DFT results

r2SCAN+rVV10 run on Nb3SCl7 (space group P3m1) finished: magnetic moment = 0.00 μ_B/atom